Simulation summary

Q: What does DFT (r2SCAN) give for rock-salt holmium monophosphide?
A: The elastic constant (C11) is 222 GPa, the elastic constant (C12) is 29.6 GPa and the elastic constant (C44) is 53.7 GPa.

Q: What does DFT (r2SCAN) give for MgRhBi (space group F-43m)?
A: The absorption of a small sphere in water (400 to 700 nm) is 28 μm²/μm³ and the absorption of a small sphere in water (700 to 1350 nm) is 8.5 μm²/μm³.